With r2SCAN, we obtain for TaWO5 (P-1) a cell volume (14 atoms) of 166.0 Å³.

Calculations on cubic TiPtCu4 (F-43m, No. 216) with EAM (force field) yield a cell volume (24 atoms) of 306.1 Å³.

With PBEsol, we obtain for monoclinic Ta3AlSi5 (C2, No. 5) a cell volume of 262.6 Å³ and a number of formula units Z of 2.

With r2SCAN, we obtain for orthorhombic Zr2Ni5Rh (Amm2, No. 38) a cell volume of 212.8 Å³ and a number of atoms in the cell of 16.

With PBEsol, we obtain for orthorhombic Pd2Ga (Pnma, No. 62) a cell volume (Z = 4) of 172.0 Å³.

Calculations on trigonal CsPbBiI6 (P312, No. 149) with LDA (remark: doubtful: it relaxed to a cell whose proportions differ from the given one's by over 8%) yield a cell volume of 424.7 Å³, a number of atoms in the cell of 9 and a volume per atom of 47.19 Å³.

With r2SCAN+U, we obtain for orthorhombic Nb8Mo7SbO32 (Fmmm, No. 69) a cell volume of 2321 Å³, a number of atoms in the cell of 192 and a volume per atom of 12.09 Å³.

Calculations on hexagonal Ba3Ca (P63/mmc, No. 194) with r2SCAN yield a cell volume of 483.0 Å³ and a number of formula units Z of 2.

With r2SCAN, we obtain for monoclinic Sc3AsS2 (C2/m, No. 12) a cell volume (12 atoms) of 223.8 Å³.

Calculations on rhombohedral BaTeO3 (barium tellurite) (R3c, No. 161) with r2SCAN yield a cell volume (hexagonal axes, 30 atoms) of 533.4 Å³.

Calculations on BaP8 (C2/m) with r2SCAN yield a cell volume (18 atoms) of 405.9 Å³.

Calculations on tetragonal Fe4Co3Pt (P4/mmm, No. 123) with PBEsol yield a cell volume of 93.57 Å³ and a number of formula units Z of 1.

Calculations on tetragonal RhNi2Al3 (P4/mmm, No. 123) with MACE-MPA-0 (machine-learned potential) yield a cell volume (Z = 1) of 75.14 Å³.

Calculations on USn3 (Pm-3m) with r2SCAN yield a cell volume of 102.0 Å³, a number of atoms in the cell of 4 and a volume per atom of 25.50 Å³.

Calculations on monoclinic GaAlP2 (C2/m, No. 12) with PBEsol yield a cell volume (16 atoms) of 329.0 Å³.

Calculations on Cd4SSeTe2 (Pmm2) with PBEsol yield a cell volume of 241.4 Å³ and a number of formula units Z of 1.

With r2SCAN, we obtain for rhombohedral GaAl6Sb4As3 (R3m, No. 160) a cell volume (hexagonal axes) of 1113 Å³ and a number of atoms in the cell of 42.

Calculations on tetragonal Ti2InAl (P4/mmm, No. 123) with HISS yield a cell volume of 69.16 Å³ and a number of formula units Z of 1.

With HSE06, we obtain for hexagonal ZrAgZn (P-6m2, No. 187) a cell volume (Z = 1) of 53.99 Å³.

With PET-OMAD-S (machine-learned potential), we obtain for rhombohedral KCu2BiCl6 (R-3, No. 148) a cell volume (hexagonal axes) of 845.7 Å³ and a number of atoms in the cell of 30.

With r2SCAN, we obtain for tetragonal Cs2AuPCl6 (P4/mmm, No. 123) a cell volume of 276.7 Å³, a number of formula units Z of 1 and a volume per atom of 27.67 Å³.

With r2SCAN, we obtain for tetragonal La2Pt (I4/mcm, No. 140) a cell volume (12 atoms) of 355.6 Å³ and a volume per atom of 29.63 Å³.

With PBEsol, we obtain for orthorhombic MoAg (Cmmm, No. 65) a cell volume (4 atoms) of 62.99 Å³.

Calculations on triclinic Li4Ge2Se5S (P1, No. 1) with PBE yield a cell volume of 284.8 Å³ and a number of atoms in the cell of 12.